Simulation summary

r2SCAN predicts that Li$_2$PdH$_4$ [Cmce] has a volume of the conventional unit cell of 257.6 Å³ and a number of formula units Z of 4. r2SCAN predicts that ScNb5 [Cmmm] has a volume of the conventional unit cell (12 atoms) of 224.8 Å³. r2SCAN gives HgGe$_2$Sn$_2$Te$_5$ [Imm2] a volume of the conventional unit cell (20 atoms) of 586.6 Å³ and a volume per atom of 29.33 Å³. PBEsol+D3 gives rock-salt MgSe [Fm-3m] a volume of the conventional unit cell of 158.6 Å³, a number of formula units Z of 4 and a volume per atom of 19.82 Å³. r2SCAN predicts that Cs$_3$CdH$_4$F [I4/mcm] has a volume of the conventional unit cell (36 atoms) of 849.6 Å³. HSE06 predicts that Mo2WTiSi4 [Pmm2] has a volume of the conventional unit cell (8 atoms) of 116.9 Å³. r2SCAN gives dititanium oxide [P$\bar{3}$m1] a volume of the conventional unit cell (12 atoms) of 145.1 Å³. r2SCAN gives BaInGaTe4 [P-42m] a volume of the conventional unit cell of 522.5 Å³ and a number of atoms in the cell of 14. r2SCAN gives Ca$_2$NiPd$_3$Sb$_4$ [P$\bar{4}$m2] a volume of the conventional unit cell of 220.5 Å³, a number of atoms in the cell of 10 and a volume per atom of 22.05 Å³. r2SCAN gives Ga4As2BrCl [Pm] a volume of the conventional unit cell of 220.2 Å³, a number of formula units Z of 1 and a volume per atom of 27.53 Å³. r2SCAN predicts that LaRh$_2$Si$_2$N [I4/mmm] has a volume of the conventional unit cell of 190.2 Å³, a number of atoms in the cell of 12 and a volume per atom of 15.85 Å³. MACE-MPA-0 (machine-learned potential) predicts that wurtzite beryllium selenide has a volume of the conventional unit cell (4 atoms) of 71.62 Å³.